Simulation summary

r2SCAN+rVV10 shifted to the HSE06 gap run on RbSr2PuBr8 (P2/m, no. 10) finished: refractive index at 15° from [001] at a wavelength of 589 nm = 1.67, refractive index at 589 nm in a direction 15° from the a axis = 1.69, refractive index for 589 nm light polarised parallel to the b-axis = 1.71
r2SCAN run on Rh5CuZn4 (P4/mmm, no. 123) finished: mean atoms-in-molecules (AIM) basin volume for Rh = 16.0 Å3, mean atoms-in-molecules (AIM) basin volume for Cu = 10.5 Å3, mean atoms-in-molecules (AIM) basin volume for Zn = 10.4 Å3